Computed values

Within r2SCAN+rVV10 with HSE06 band edges, an AlSb(110)/CaO(100) stack is found to have a VBO (film relative to the substrate) of 3.39 eV and a CBO (film relative to the substrate) of -0.368 eV.
Within DFT-PBEsol, a neutral Sb vacancy (site 2 of 4) in Sb4SeTe5 (Imm2) (30-atom cell, from the pure elements) is found to have an E_f of -0.35 eV.
C24H12Cl4N4O2S8 (P-1) was studied in r2SCAN+rVV10, where its principal EFG component Vzz at the O site equals -14.3 ×10²¹ V/m², its EFG asymmetry (O) equals 0.52, its magnitude of CQ(O) equals 8.84 MHz and its frequency of the uppermost O NQR line equals 2.53 MHz.
K9Hg5TlTe5 (potassium mercury thallium telluride) (I-4, no. 82) was studied in DFT-r2SCAN, where its compression modulus equals 17 GPa.
Within PET-OMat-S (machine-learned potential), Al1 Ga1 Rh8 Sc4 Zn2 (I4/mmm, no. 139) is found to have a compression modulus of 152 GPa.
Ti3Ge(110) on a CdCN2(01-12) substrate was studied in r2SCAN+rVV10 with HSE06 band edges (remark: this method failed a lab check: a barrier's change between two metals on one substrate), where its electron Schottky barrier equals 1.55 eV and its hole Schottky barrier equals 2.05 eV.
SrCu2SnSb2 (P-3m1) was studied in DFT-r2SCAN, where its E_f equals -0.31 eV/atom.
Within DFT-HSE06, Ca2GaF7 (calcium gallium fluoride) (Pnma, no. 62) is found to have a calculated bandgap of 8.87 eV.
Within r2SCAN+U+rVV10, Ra2VBr6 (radium vanadium bromide) (P2_1/c, no. 14) is found to have a size of the spin moment per vanadium atom with spin-orbit interaction included of 2.57 μ_B.
Within PET-MAD-S 1.6 (machine-learned potential), In2Ga2AlSb5 (indium gallium aluminum antimonide) (R3m, no. 160) is found to have a C44 of 21.06 GPa, a Poisson's ratio (Hill) of 0.277, a HV (empirical estimate) of 3.599 GPa, a vL (polycrystal) of 3.818 km/s, a polycrystalline transverse sound velocity of 2.120 km/s and a Debye temperature ΘD from the average sound velocity of 222.7 K.
Within HSE06 + spin-orbit coupling, p-type carriers in dolomite-type BaTi(BO3)2 (R-3, no. 148) is found to have a Seebeck coefficient α for a doping density of 1e+18/cm³ at 300 K of 635 μV K⁻¹, a Seebeck coefficient α for a doping density of 1e+19/cm³ at 300 K of 437 μV K⁻¹, a Seebeck coefficient α for a doping density of 1e+20/cm³ at 300 K of 245 μV K⁻¹ and a Seebeck coefficient α for a doping density of 1e+21/cm³ at 300 K of 84 μV K⁻¹.
Within rSCAN, MgAl2Se4 (magnesium aluminum selenide) (I422, no. 97) (remark: doubtful: it includes the strain energy of another functional's geometry) is found to have an E_f of -0.99 eV/atom.
Within DFT-r2SCAN, CaZn3Al intermetallic (I4mm, no. 107) is found to have an average partial charge on calcium by Bader partitioning of 1.39 e, an average partial charge on zinc by Bader partitioning of -0.64 e and an average partial charge on aluminum by Bader partitioning of 0.54 e.
SrCu2Sb2 (P4/nmm) was studied in DFT-r2SCAN, where its wavelength at the reflectance minimum equals 660 nm and its reflectivity at the dip equals 29 %.
Within r2SCAN+rVV10, RbLaI4 (rubidium lanthanum iodide) (C2/c, no. 15) is found to have a formation energy relative to the convex hull of 113 meV/atom, a cohesive energy Ec of 3.48 eV/atom, a density ρ of 3.44 g/cm³ and a formation enthalpy with spin-orbit coupling of -1.651 eV/atom.
Within r2SCAN+rVV10, a neutral bismuth monovacancy (V_Bi) in SrBi3 intermetallic (Pm-3m, no. 221) (in the bismuth-rich limit) is found to have a defect formation energy (no ionic relaxation) of 0.67 eV.